Simulation summary

CsFeZnAs2 (P4/nmm); r2SCAN; unit-cell volume 251.0 Å³; number of formula units Z 2
LiYSSe (Cmm2, orthorhombic); PBEsol; unit-cell volume 350.0 Å³; number of formula units Z 4
GeVCSn (P-4m2, tetragonal); PET-OMat-S (machine-learned potential); unit-cell volume 148.6 Å³; number of atoms in the cell 8
HfZrO4 (P21); SevenNet-l3i5 (machine-learned potential); unit-cell volume 143.6 Å³; number of atoms in the cell 12
Cs₂Te (Fm-3m, cubic); r2SCAN+D3(BJ); unit-cell volume (Z = 4) 704.8 Å³; volume per atom 58.73 Å³
MoSi2-type AlAu₂; r2SCAN+SOC; unit-cell volume 97.59 Å³; number of formula units Z 2
TiAs₂O₆H₂ (P-3, trigonal); SevenNet-0+D3(BJ) (machine-learned potential); unit-cell volume 144.2 Å³; number of atoms in the cell 11
Tl4Sr3O5 (C2/m); r2SCAN; unit-cell volume 1003 Å³; number of atoms in the cell 48